{"compound": "Fe4 Pt1", "space_group": "I4/m", "method": "r²SCAN", "E above hull [meV/atom]": 5, "cohesion energy [eV/atom]": 5.04, "DOS at E_F [per eV per atom]": 0.53, "band value of the electronic specific heat coefficient [mJ/(mol K²)]": 6.25, "theoretical density [g/cm³]": 11.01, "ΔE_f with SOC [eV/atom]": -0.171}
{"compound": "La2 P4 Si1", "space_group": "P21/m", "method": "r²SCAN", "E above hull [meV/atom]": 96, "cohesion energy [eV/atom]": 4.77, "DOS at E_F [per eV per atom]": 0.16, "band value of the electronic specific heat coefficient [mJ/(mol K²)]": 2.59, "theoretical density [g/cm³]": 4.43}
{"compound": "Au1 Mg3 Pt2 Y3", "space_group": "P-62m", "method": "r²SCAN", "E above hull [meV/atom]": 10, "cohesion energy [eV/atom]": 4.50, "DOS at E_F [per eV per atom]": 0.80, "band value of the electronic specific heat coefficient [mJ/(mol K²)]": 16.92, "theoretical density [g/cm³]": 7.91, "ΔE_f with SOC [eV/atom]": -0.916}
{"compound": "Co4 Rh1", "space_group": "I4/m", "method": "PBEsol+DMFT", "Sommerfeld coefficient [mJ/(mol K²)]": 65.85}
{"compound": "Bi3 La10 Te3", "space_group": "P-62m", "method": "r2SCAN+rVV10", "E above hull [meV/atom]": 35, "cohesion energy [eV/atom]": 4.77, "DOS at E_F [per eV per atom]": 0.69, "band value of the electronic specific heat coefficient [mJ/(mol K²)]": 25.9, "theoretical density [g/cm³]": 7.55, "ΔE_f with SOC [eV/atom]": -1.168}
{"compound": "Mn2 O9 Pa1 Pb3", "space_group": "P-3m1", "method": "r2SCAN+U", "E above hull [meV/atom]": 77, "DOS at E_F [per eV per atom]": 0.07, "band value of the electronic specific heat coefficient [mJ/(mol K²)]": 2.4, "theoretical density [g/cm³]": 9.14, "ΔE_f with SOC [eV/atom]": -2.059}
{"compound": "Ba4RhBi", "space_group": "C2/c", "method": "r²SCAN", "E above hull [meV/atom]": 97, "cohesion energy [eV/atom]": 3.20, "DOS at E_F [per eV per atom]": 0.65, "band value of the electronic specific heat coefficient [mJ/(mol K²)]": 9.18, "theoretical density [g/cm³]": 5.57, "ΔE_f with SOC [eV/atom]": -0.548}
{"compound": "O19 Ta7 Y1", "space_group": "P-6c2", "method": "r²SCAN", "300 K volume [Å3/atom]": 12.42, "crystal density (300 K) [g/cm³]": 8.21, "static bulk modulus [GPa]": 202, "incompressibility at 0 K [GPa]": 199, "incompressibility at 300 K [GPa]": 197, "C_p(300 K) [J/(mol K)]": 508}
{"compound": "LaCoN", "space_group": "P42/mmc", "method": "r²SCAN", "E above hull [meV/atom]": 172, "cohesion energy [eV/atom]": 5.33, "DOS at E_F [per eV per atom]": 0.26, "band value of the electronic specific heat coefficient [mJ/(mol K²)]": 1.83, "theoretical density [g/cm³]": 7.05}
{"compound": "Al1 Pd8 Te2", "space_group": "C2/m", "method": "r²SCAN", "E above hull [meV/atom]": 24, "cohesion energy [eV/atom]": 4.13, "DOS at E_F [per eV per atom]": 0.36, "band value of the electronic specific heat coefficient [mJ/(mol K²)]": 9.5, "theoretical density [g/cm³]": 10.32, "ΔE_f with SOC [eV/atom]": -0.400}
{"compound": "Br9 Cs3 Na1 Pu2", "space_group": "P-3m1", "method": "r2SCAN+rVV10", "E above hull [meV/atom]": 0.0, "cohesion energy [eV/atom]": 3.60, "DOS at E_F [per eV per atom]": 0.41, "band value of the electronic specific heat coefficient [mJ/(mol K²)]": 14.4, "theoretical density [g/cm³]": 4.76, "ΔE_f with SOC [eV/atom]": -1.951}
{"compound": "Fe8 Nb3 W1", "space_group": "P3m1", "method": "r²SCAN", "E above hull [meV/atom]": 44, "cohesion energy [eV/atom]": 5.37, "DOS at E_F [per eV per atom]": 0.80, "band value of the electronic specific heat coefficient [mJ/(mol K²)]": 22.6, "theoretical density [g/cm³]": 9.30, "ΔE_f with SOC [eV/atom]": 0.017}
{"compound": "Au2 Ca5 Sn1", "space_group": "I4/mcm", "method": "r²SCAN", "E above hull [meV/atom]": 13, "cohesion energy [eV/atom]": 3.31, "DOS at E_F [per eV per atom]": 0.50, "band value of the electronic specific heat coefficient [mJ/(mol K²)]": 9.44, "theoretical density [g/cm³]": 5.08, "ΔE_f with SOC [eV/atom]": -0.751}
{"compound": "amorphous germanium-arsenic-tellurium-sulfur (9 at.% Ge, 15 at.% As, 56 at.% Te and 20 at.% S)", "method": "r2SCAN+rVV10", "remark": "a learned potential made the glass", "S_vib at T = 300 K [k_B per atom]": 5.34, "zero-point vibrational energy [meV/atom]": 25.0}
{"compound": "Ca1 Fe1 Ir1 P2", "space_group": "I-4m2", "method": "r²SCAN", "E above hull [meV/atom]": 81, "cohesion energy [eV/atom]": 4.94, "DOS at E_F [per eV per atom]": 0.56, "band value of the electronic specific heat coefficient [mJ/(mol K²)]": 6.65, "theoretical density [g/cm³]": 7.41, "ΔE_f with SOC [eV/atom]": -0.803}
{"compound": "Rh2Cu3", "space_group": "I4/mmm", "system": "at 4 GPa", "method": "PBEsol+DMFT", "Sommerfeld coefficient [mJ/(mol K²)]": 27.770}
{"compound": "TiCrAs2", "space_group": "P-3m1", "method": "r²SCAN", "E above hull [meV/atom]": 0.0, "cohesion energy [eV/atom]": 4.21, "DOS at E_F [per eV per atom]": 0.36, "band value of the electronic specific heat coefficient [mJ/(mol K²)]": 3.40, "theoretical density [g/cm³]": 6.08}
{"compound": "Rb5Au2Te", "space_group": "I4/mcm", "method": "r²SCAN", "E above hull [meV/atom]": 16, "cohesion energy [eV/atom]": 2.21, "DOS at E_F [per eV per atom]": 0.62, "band value of the electronic specific heat coefficient [mJ/(mol K²)]": 11.76, "theoretical density [g/cm³]": 4.62, "ΔE_f with SOC [eV/atom]": -0.587}
{"compound": "Cr1 Hf5", "space_group": "Cmmm", "method": "PBEsol+DMFT", "Sommerfeld coefficient [mJ/(mol K²)]": 22.914}
{"compound": "Co1 Mg1 O4 Sn1", "space_group": "Imma", "method": "r2SCAN+U", "vibrational entropy at 50 K [J/(mol K)]": 5.6, "vibrational entropy at 100 K [J/(mol K)]": 24.5, "vibrational entropy at 200 K [J/(mol K)]": 74.9, "vibrational entropy at 298 K [J/(mol K)]": 122.5, "vibrational entropy at 600 K [J/(mol K)]": 227.5, "vibrational entropy at 1000 K [J/(mol K)]": 312.2}
{"compound": "Al3 Hf2 Ta2", "space_group": "P6/mmm", "method": "r²SCAN", "E above hull [meV/atom]": 0.0, "cohesion energy [eV/atom]": 6.04, "DOS at E_F [per eV per atom]": 0.47, "band value of the electronic specific heat coefficient [mJ/(mol K²)]": 7.77, "theoretical density [g/cm³]": 10.7, "ΔE_f with SOC [eV/atom]": -0.414}
{"compound": "Pd1 Si1", "space_group": "P213", "method": "GGA-PBEsol", "lowest zone-center optical phonon frequency (negative if imaginary) [1/cm]": 68.82, "mean linear thermal expansivity at 300 K [×10⁻⁶ K⁻¹]": 13.60, "Grüneisen parameter at 300 K": 2.538, "constant-pressure heat capacity (Cp) at 300 K [J/(mol K)]": 48.58, "298.15 K entropy [J/(mol K)]": 68.48, "measured": "Pd1 Si1 (Pnma): linear thermal expansion coefficient = 16 10⁻⁶/K"}
{"compound": "Co1 Cr2 S1 Se3", "space_group": "Cm", "method": "r²SCAN", "vibrational entropy at 50 K [J/(mol K)]": 16.1, "vibrational entropy at 100 K [J/(mol K)]": 63.7, "vibrational entropy at 200 K [J/(mol K)]": 151.2, "vibrational entropy at 298 K [J/(mol K)]": 213.5, "vibrational entropy at 600 K [J/(mol K)]": 330.4, "vibrational entropy at 1000 K [J/(mol K)]": 418.6}
{"compound": "Zr2SiAs3", "space_group": "P-4m2", "method": "r²SCAN", "E above hull [meV/atom]": 33, "cohesion energy [eV/atom]": 5.01, "DOS at E_F [per eV per atom]": 0.26, "band value of the electronic specific heat coefficient [mJ/(mol K²)]": 3.72, "theoretical density [g/cm³]": 6.49}
{"compound": "Ge5 Ru3 Y2", "space_group": "Ibam", "system": "element: Y", "method": "PBEsol, harmonic, at constant volume", "constant-volume heat capacity at 298 K (PBEsol, harmonic approximation) [J/(mol K)]": 234}
{"compound": "Ni1 Ti3 Zn2", "space_group": "P4/mmm", "method": "r²SCAN", "E above hull [meV/atom]": 40, "cohesion energy [eV/atom]": 3.88, "DOS at E_F [per eV per atom]": 0.43, "band value of the electronic specific heat coefficient [mJ/(mol K²)]": 6.12, "theoretical density [g/cm³]": 6.23}
{"compound": "Zr2TlC MAX phase", "method": "a learned potential, harmonic, on a structure that the potential relaxed and DFT didn't", "upper-to-lower edge frequency ratio of the lowest phonon band gap (machine-learning potential, 1 if no gap)": 1.03, "ZPE (MLIP) [meV/atom]": 48.1, "MLIP vibrational entropy S_vib at 298 K [J/(mol K)]": 113.6}
{"compound": "α-B", "space_group": "R-3m", "system": "at 5 GPa", "method": "r²SCAN", "lowest zone-center optical phonon frequency (negative if imaginary) [1/cm]": 496.9, "mean linear thermal expansivity at 300 K [×10⁻⁶ K⁻¹]": 3.117, "basal-plane linear expansion coefficient α_⊥ at 300 K [×10⁻⁶ K⁻¹]": 3.358, "CTE ∥ c at 300 K [×10⁻⁶ K⁻¹]": 2.635, "Grüneisen parameter at 300 K": 0.887, "constant-pressure heat capacity (Cp) at 300 K [J/(mol K)]": 10.53, "measured": "B (phase not stated) at ambient pressure: linear thermal expansion coefficient = 5 10⁻⁶/K (273 to 373 K), linear thermal expansion coefficient = 5 10⁻⁶/K (296 K, boron fibre, density 2.4 g/cm3), heat capacity = 2.65 cal/(mol K) (298.16 K, crystalline boron); B (β, R-3m) at ambient pressure: linear thermal expansion coefficient = 5 10⁻⁶/K (273 to 373 K), Grüneisen parameter = 1 (high-temperature limit, thermal expansion data)"}
{"compound": "amorphous As3S7", "method": "r2SCAN+rVV10", "remark": "a learned potential made the glass", "S_vib at T = 300 K [k_B per atom]": 4.05, "zero-point vibrational energy [meV/atom]": 39.0}
{"compound": "Ca1 Cu1 Mg3 Se5", "space_group": "Imm2", "method": "PBEsol+DMFT", "Sommerfeld coefficient [mJ/(mol K²)]": 6.71}
{"compound": "Cr1 Li2 Se4 U1", "space_group": "P2/m", "method": "r²SCAN", "E above hull [meV/atom]": 45, "cohesion energy [eV/atom]": 4.09, "DOS at E_F [per eV per atom]": 0.25, "band value of the electronic specific heat coefficient [mJ/(mol K²)]": 4.80, "theoretical density [g/cm³]": 5.97, "ΔE_f with SOC [eV/atom]": -1.309}
{"compound": "amorphous Si18.2Y11.6Al6.5O63.6", "method": "r2SCAN+rVV10", "remark": "a learned potential made the glass", "S_vib at T = 300 K [k_B per atom]": 1.94, "zero-point vibrational energy [meV/atom]": 89.2}